Calculated properties

Ni5Pd (space group Cmmm) by r²SCAN => convex hull distance ΔE_hull 33 meV atom⁻¹, atomisation energy per atom 4.53 eV atom⁻¹, density of states at the Fermi level 1.23 per eV per atom, bare electronic specific heat coefficient γ 17.46 mJ/(mol K²), volumetric mass density 9.77 g cm⁻³
BaZnGa6 (space group P4/mmm) by r²SCAN => convex hull distance ΔE_hull 0.0 meV atom⁻¹, atomisation energy per atom 2.90 eV atom⁻¹, density of states at the Fermi level 0.25 per eV per atom, bare electronic specific heat coefficient γ 4.80 mJ/(mol K²), volumetric mass density 6.26 g cm⁻³
Ba6Au3Bi (space group P21/m) by r²SCAN => convex hull distance ΔE_hull 41 meV atom⁻¹, atomisation energy per atom 3.23 eV atom⁻¹, density of states at the Fermi level 0.59 per eV per atom, bare electronic specific heat coefficient γ 13.8 mJ/(mol K²), volumetric mass density 6.27 g cm⁻³, formation energy with SOC -0.750 eV atom⁻¹
Sr3PtI3 (space group P21/m) by r²SCAN+rVV10 => convex hull distance ΔE_hull 26 meV atom⁻¹, atomisation energy per atom 3.83 eV atom⁻¹, density of states at the Fermi level 0.32 per eV per atom, bare electronic specific heat coefficient γ 5.18 mJ/(mol K²), volumetric mass density 5.19 g cm⁻³, formation energy with SOC -1.470 eV atom⁻¹
La4CuIn3 (space group P4/mmm) by r²SCAN => convex hull distance ΔE_hull 43 meV atom⁻¹, atomisation energy per atom 3.85 eV atom⁻¹, density of states at the Fermi level 0.89 per eV per atom, bare electronic specific heat coefficient γ 16.80 mJ/(mol K²), volumetric mass density 6.86 g cm⁻³
Y3Te2Se (space group I4/mmm) by r²SCAN+rVV10 => convex hull distance ΔE_hull 69 meV atom⁻¹, atomisation energy per atom 5.15 eV atom⁻¹, density of states at the Fermi level 0.51 per eV per atom, bare electronic specific heat coefficient γ 7.20 mJ/(mol K²), volumetric mass density 6.09 g cm⁻³, formation energy with SOC -1.684 eV atom⁻¹
Cs5Ce2Cl12 (space group C2/m) by r²SCAN+U => convex hull distance ΔE_hull 71 meV atom⁻¹, density of states at the Fermi level 0.59 per eV per atom, bare electronic specific heat coefficient γ 26.4 mJ/(mol K²), volumetric mass density 3.30 g cm⁻³
Gd2SBr2 (space group R-3m) by r²SCAN+rVV10 => convex hull distance ΔE_hull 0.0 meV atom⁻¹, atomisation energy per atom 5.05 eV atom⁻¹, density of states at the Fermi level 0.21 per eV per atom, bare electronic specific heat coefficient γ 2.50 mJ/(mol K²), volumetric mass density 6.30 g cm⁻³
In5S8 (space group F-43m) by r²SCAN => convex hull distance ΔE_hull 94 meV atom⁻¹, atomisation energy per atom 3.38 eV atom⁻¹, density of states at the Fermi level 0.53 per eV per atom, bare electronic specific heat coefficient γ 16.4 mJ/(mol K²), volumetric mass density 4.44 g cm⁻³
Na2InPaTe4 (space group P2/m) by r²SCAN+rVV10 => convex hull distance ΔE_hull 64 meV atom⁻¹, atomisation energy per atom 3.64 eV atom⁻¹, density of states at the Fermi level 0.36 per eV per atom, bare electronic specific heat coefficient γ 6.80 mJ/(mol K²), volumetric mass density 5.93 g cm⁻³, formation energy with SOC -0.919 eV atom⁻¹
B19 MgCd by r²SCAN => convex hull distance ΔE_hull 0.0 meV atom⁻¹, atomisation energy per atom 1.50 eV atom⁻¹, density of states at the Fermi level 0.27 per eV per atom, bare electronic specific heat coefficient γ 1.26 mJ/(mol K²), volumetric mass density 5.44 g cm⁻³
Y3ScIn4 (space group P4/mmm) by r²SCAN => convex hull distance ΔE_hull 27 meV atom⁻¹, atomisation energy per atom 3.83 eV atom⁻¹, density of states at the Fermi level 0.51 per eV per atom, bare electronic specific heat coefficient γ 9.52 mJ/(mol K²), volumetric mass density 6.30 g cm⁻³